Simulation summary

1. Ca6NiRhCu2 (space group No. 6): PBEsol cell volume V 240.7 Å³, number of formula units Z 1
2. K3Sb2Cl9 (space group No. 150): r2SCAN+rVV10 unit cell volume (14 atoms) 431.1 Å³, volume per atom 30.79 Å³
3. Ta4VMo (space group I4/mmm): N12 unit cell volume 396.8 Å³, number of atoms in the cell 24
4. VMnCo4GaSi (space group No. 109): r2SCAN unit cell volume (32 atoms) 361.9 Å³
5. Cs2KMn3Cl9 (space group No. 160): r2SCAN+U+rVV10 unit cell volume (hexagonal axes, 45 atoms) 1203 Å³
6. AlS (space group I4/mmm): HSE06 unit cell volume 137.8 Å³, number of formula units Z 4
7. TiV4NiGa2 (space group No. 115): r2SCAN volume of the conventional unit cell (Z = 1) 109.4 Å³
8. CaRuN (space group No. 131): r2SCAN+SOC unit-cell volume (Z = 2) 94.58 Å³, volume per atom 15.76 Å³
9. Nb2Mn4FeCo (space group No. 1): PBE unit cell volume 209.0 Å³, number of formula units Z 2, volume per atom 13.06 Å³
10. Al7P3Sb2As2 (space group No. 1): PET-OMat-S (machine-learned potential) unit cell volume 335.4 Å³, number of atoms in the cell 14, volume per atom 23.96 Å³
11. Pd2PtCd2O8 (space group No. 12): SevenNet-l3i5 (machine-learned potential) volume of the conventional unit cell 350.9 Å³, number of atoms in the cell 26, volume per atom 13.50 Å³
12. HfTi3N2 (space group No. 74): HSE12+SOC unit cell volume 308.5 Å³, number of formula units Z 4, volume per atom 12.85 Å³
13. NpAlGa (space group No. 191): PET-OMat-S (machine-learned potential) cell volume V 228.0 Å³, number of formula units Z 4, volume per atom 19.00 Å³
14. cubic BaTiO3 (space group Pm-3m): PBEsol unit-cell volume (Z = 1) 63.15 Å³, volume per atom 12.63 Å³
15. Mg2RuIr5B2 (space group No. 127): r2SCAN unit cell volume (20 atoms) 264.4 Å³, volume per atom 13.22 Å³
16. moganite (SiO2) (space group C2/c): r2SCAN unit cell volume 453.6 Å³, number of formula units Z 12